Calculated properties

| Crystal | Symmetry | System | Functional | Remark | Result |
|---|---|---|---|---|---|
| CaMn6As4 | P-6m2 | - | r²SCAN | - | Mn–As nearest-neighbor distance 2.49 Å; Ca–As nearest-neighbor distance 3.02 Å |
| Ba3In3Sn8 | Immm | - | r²SCAN | - | average Bader volume per Ba atom 29.7 Å^3; average Bader volume per In atom 29.1 Å^3; average Bader volume per Sn atom 33.6 Å^3 |
| CsBaNpO4 | I4mm | - | r²SCAN | - | E_above_hull 22 meV atom⁻¹; cohesive energy E_c 5.60 eV per atom; theoretical density 6.91 g cm⁻³; E_form (SOC) -2.989 eV per atom |
| I41/a CaZnF4 (001) contacted by Pnma NiGe (001) | - | - | r²SCAN+rVV10 with HSE06 band edges | this method failed a lab check: a barrier's change between two metals on one substrate | φ_Bn 1.61 eV; φ_Bp 6.21 eV |
| N | C2/c | under 2 GPa | rVV10 | doubtful | cell length b 3.623 Å |
| LiLuO2 | I41/amd | - | r²SCAN | - | volume 11.9 Å^3/atom |
| 3R-Ta2CS2 | - | - | r²SCAN+rVV10 | - | electronic DOS at the Fermi energy 0.28 per eV per atom |
| Li3LaPu2S6 | C2/m | - | r²SCAN | - | magnitude of m_s(Pu) with SOC 4.53 μB |
| La3Si4 | Cmcm | - | r²SCAN | - | unscreened Drude plasma frequency ħω_p 2.48 eV; lowest of the three principal unscreened plasma energies 1.92 eV; lowest bulk plasmon energy 13.66 eV; opaque-surface solar absorptance α_sol 45 %; T_lum (film thickness 10 nm) 20 %; spectral extent of optical hyperbolicity 0.00 eV |
| Y6Rh2Au | Immm | - | r²SCAN | - | per-atom electron population of the occupied Y(4d) states 2.0; mean energy of the filled yttrium 4d states measured from the Fermi level -1.66 eV; per-atom electron population of the occupied Rh(4d) states 8.5; mean energy of the filled rhodium 4d states measured from the Fermi level -2.66 eV; per-atom electron population of the occupied Au(5d) states 9.5; mean energy of the filled gold 5d states measured from the Fermi level -4.74 eV |
| Ca2Ti7O16 | R-3 | - | r²SCAN | - | single-crystal elastic constant C15 -32.8 GPa |
| C8H3B2Br4MnO3 | P-1 | - | r²SCAN+rVV10 | - | hole eff. mass (6° from a) 27 m_e; hole effective mass at 11° from the normal to the ac plane 44 m_e |
| Sr6Au2P | Pnnm | - | r²SCAN | - | Sr 4d partial density of states at the Fermi level per eV per Sr atom 0.54; Au 5d partial density of states at the Fermi level per eV per Au atom 0.018; P 3p partial density of states at the Fermi level per eV per P atom 0.31 |
| TiMoRh6 | P4/mmm | - | r²SCAN | - | Ti 3d partial density of states at the Fermi level per eV per Ti atom 0.29; Mo 4d partial density of states at the Fermi level per eV per Mo atom 0.35; Rh 4d partial density of states at the Fermi level per eV per Rh atom 0.48 |
| Y2FeRu3 | R-3m | - | r²SCAN + spin-orbit coupling | - | spin part of the magnetisation 0.23 T |
| HgZn2SeTe2 | Imm2 | +1% uniaxial strain along [010] | GGA-PBEsol | - | volume 28.2 Å^3/atom |
| PtCu2 | P-3m1 | - | r²SCAN | - | bulk modulus B_0 199 GPa |
| Sm2Ir2Cd (011) | Immm | - | r²SCAN | - | surface energy per unit area 1.28 J m-2 |
| W3MoSe6S2 | P3m1 | at 300 K | r²SCAN+rVV10 | - | κ_L along a 72 W/m·K; lattice contribution to the b-axis thermal conductivity 72 W/m·K; lattice thermal conductivity along the c axis 1.4 W/m·K |
| Al2CO (110) | I-42d | d_slab = 6.2 Å | LAK | doubtful: it includes the strain energy of another functional's geometry | surface energy per unit area 1.76 J m-2 |
| kesterite Cu2ZnSnSe4 | I-4 | - | r²SCAN | - | Se-site V_zz 24.5 ×10²¹ V/m²; (V_xx − V_yy)/V_zz at the Se site 0.31 |
| SnSO4 (100) | Pnma | terminated by O (out of SO), with S (out of SO) and 2 O beneath | r²SCAN+rVV10 | - | outward relaxation of surface O atoms relative to the slab center -0.18 Å |
| Cu3Ge2Nb2O12 | P-1 | (001) surface | r²SCAN+U | - | surface energy per unit area 0.54 J m-2 |
| GaC4N2H4Cl3 | C2/c | - | r²SCAN+rVV10 | - | ratio of bulk to shear moduli (K/G) 2.17; longitudinal wave velocity 3.48 km/s; transverse sound velocity 1.86 km/s; average acoustic velocity 2.07 km/s; Debye temperature 257 K; amorphous limit of the lattice thermal conductivity 0.69 W/m·K |